DFT results

alpha-Si3N4 (P31c); r2SCAN+rVV10; cell volume 291.5 Å³; number of formula units Z 4
monoclinic ordered Cd$_{0.5}$Hg$_{0.25}$Zn$_{0.25}$S (Pm); MACE-MPA-0 (machine-learned potential); cell volume (8 atoms) 198.4 Å³
cubic ZnAuPdSc (F-43m); PET-OMAD-S (machine-learned potential); cell volume 258.0 Å³; number of formula units Z 4
Ba5Ho8Zn4O21 (I4/m); DFT (r2SCAN); cell volume 1065 Å³; number of atoms in the cell 76
tetragonal AlGaZn$_{2}$Ca (I-4m2); DFT (PBEsol); cell volume (Z = 2) 184.7 Å³
trigonal In$_{2}$VTi$_{3}$ (P-3m1); DFT (r2SCAN); cell volume 107.9 Å³; number of formula units Z 1
calcite-type InBO$_{3}$; r2SCAN+rVV10; cell volume (hexagonal axes) 312.0 Å³; number of atoms in the cell 30
hexagonal MnTe$_{2}$ (P6$_{3}$/mmc); vdW-DF2 (remark: not the ground state); cell volume (Z = 2) 181.6 Å³
rhombohedral Ag$_{7}$CuO$_{4}$ (R-3m); CHGNet 0.3.0 (machine-learned potential); cell volume (hexagonal axes) 645.7 Å³; number of formula units Z 3
tetragonal SnHg$_{4}$Se$_{5}$ (I4/mmm); DFT-LDA; cell volume 457.0 Å³; number of formula units Z 2; volume per atom 22.85 Å³
Ba3YN3 (Cmc21); DFT (r2SCAN); cell volume (Z = 4) 648.8 Å³
monoclinic ZrHf$_{2}$Sr$_{2}$O$_{8}$ (C2/m); MACE-MPA-0 (machine-learned potential); cell volume 406.5 Å³; number of atoms in the cell 26